Compound & Symmetry & Theory & Result \\
\hline
In6PdCa & P4/mmm, No. 123 & r²SCAN & average QTAIM charge of Ca 1.41 e; average QTAIM charge of Pd -0.89 e; average QTAIM charge of In -0.09 e \\
AuSr2Ge & P4/mmm, No. 123 & r²SCAN & average QTAIM charge of Sr 1.36 e; average QTAIM charge of Au -1.21 e; average QTAIM charge of Ge -1.50 e \\
YRh2In & Fm-3m & r²SCAN & average QTAIM charge of Y 1.65 e; average QTAIM charge of Rh -0.99 e; average QTAIM charge of In 0.34 e \\
Ag2Au5 & C2/c & r²SCAN & average QTAIM charge of Ag 0.27 e; average QTAIM charge of Au -0.11 e \\
LaY5Sc2 & Pbam & r²SCAN & average QTAIM charge of La -0.34 e; average QTAIM charge of Y 0.21 e; average QTAIM charge of Sc -0.21 e \\
BaRh2In2 & C2/m & r²SCAN & average QTAIM charge of Ba 1.27 e; average QTAIM charge of Rh -0.79 e; average QTAIM charge of In 0.16 e \\
C13H16N2O5 & P-1, No. 2 & r2SCAN+rVV10 & average QTAIM charge of C 0.32 e; average QTAIM charge of H 0.08 e; average QTAIM charge of O -0.91 e; average QTAIM charge of N -0.45 e \\
Ba2Ge2Se5 & Pnma, No. 62 & r2SCAN+rVV10 & average QTAIM charge of Ba 1.48 e; average QTAIM charge of Ge 0.83 e; average QTAIM charge of Se -0.92 e \\
RbCu2(CN)3·H2O & P2_1/c, No. 14 & r2SCAN+rVV10 & average QTAIM charge of Rb 0.89 e; average QTAIM charge of Cu 0.74 e; average QTAIM charge of C 0.73 e; average QTAIM charge of O -1.22 e; average QTAIM charge of N -1.51 e; average QTAIM charge of H 0.60 e \\
Cs2K3TlCl6 & C2/m & r2SCAN+rVV10 & average QTAIM charge of Cs 0.84 e; average QTAIM charge of K 0.85 e; average QTAIM charge of Tl 0.73 e; average QTAIM charge of Cl -0.83 e \\
CoPbHBP2O9 & P-1, No. 2 & r2SCAN+U & average QTAIM charge of Pb 1.54 e; average QTAIM charge of Co 1.50 e; average QTAIM charge of H 0.61 e; average QTAIM charge of B 2.46 e; average QTAIM charge of P 3.88 e; average QTAIM charge of O -1.54 e \\
Ta3Am2FrO10 & P4/mmm, No. 123 & r²SCAN & average QTAIM charge of Fr 0.91 e; average QTAIM charge of Am 1.72 e; average QTAIM charge of Ta 2.91 e; average QTAIM charge of O -1.31 e \\
PuHBrCl & R3m & r2SCAN+rVV10 & average QTAIM charge of Pu 1.88 e; average QTAIM charge of H -0.56 e; average QTAIM charge of Br -0.62 e; average QTAIM charge of Cl -0.69 e \\
Pt2Nb3Ti3 & R32, No. 155 & r²SCAN & average QTAIM charge of Ti 1.17 e; average QTAIM charge of Nb 0.45 e; average QTAIM charge of Pt -2.43 e \\
MoWMg2O6 & P2_1/c, No. 14 & r2SCAN+U & average QTAIM charge of Mg 1.76 e; average QTAIM charge of W 2.86 e; average QTAIM charge of Mo 1.98 e; average QTAIM charge of O -1.39 e \\
Mn2C & Pnnm, No. 58 & r²SCAN & average QTAIM charge of Mn 0.77 e; average QTAIM charge of C -1.55 e \\